MS-B86bl predicts that Cd2WMoN4 [P-6m2] has a cell volume of 92.68 Å³ and a number of formula units Z of 1.
r2SCAN+rVV10 gives TaNbCo6Al4 [I4/mmm] a cell volume of 288.9 Å³ and a number of formula units Z of 2.
MACE-MPA-0 (machine-learned potential) gives CaO<sub>9</sub>Sr<sub>2</sub>Ta<sub>3</sub> [P4/mmm] a cell volume of 198.9 Å³ and a number of atoms in the cell of 15.
PET-MAD-S 1.6 (machine-learned potential) gives Ga<sub>2</sub>Nb [P6<sub>2</sub>22] a cell volume (Z = 3) of 148.5 Å³.
r2SCAN gives B<sub>2</sub>CaRu<sub>2</sub> [I4/mmm] a cell volume (Z = 2) of 155.0 Å³ and a volume per atom of 15.50 Å³.
GFN1-xTB (tight binding) predicts that Cu has a cell volume of 55.92 Å³ and a number of atoms in the cell of 4.
HISS predicts that Sc2V2O7 [C2/m] has a cell volume of 276.2 Å³ and a number of formula units Z of 2.
PBEsol gives Ge<sub>2</sub>Th [Cmmm] a cell volume (Z = 4) of 272.5 Å³ and a volume per atom of 22.71 Å³.
LDA gives CrF<sub>2</sub> [P2<sub>1</sub>/c] a cell volume (Z = 2) of 71.86 Å³.
LDA predicts that C<sub>4</sub>H<sub>8</sub>I<sub>4</sub>Sn [P-42<sub>1</sub>c] has a cell volume (Z = 2) of 580.0 Å³ and a volume per atom of 17.06 Å³.
HSE06 predicts that Ge<sub>2</sub>O<sub>6</sub>Si [I-42d] has a cell volume (36 atoms) of 575.6 Å³.
r2SCAN gives Cd<sub>2</sub>Pb<sub>2</sub>STe<sub>3</sub> [P3m1] a cell volume (8 atoms) of 303.9 Å³.
PBEsol predicts that SrCuMnTe3 [P21/m] has a cell volume (Z = 2) of 312.4 Å³ and a volume per atom of 26.03 Å³.
r2SCAN gives NiPt [P-6m2] a cell volume (2 atoms) of 26.69 Å³.
PBEsol predicts that Ag<sub>2</sub>Cs<sub>2</sub>S<sub>4</sub>Zr [C222] has a cell volume of 502.2 Å³ and a number of atoms in the cell of 18.
r2SCAN+rVV10 predicts that LaOPPt [I4/mmm] has a cell volume (Z = 4) of 277.9 Å³.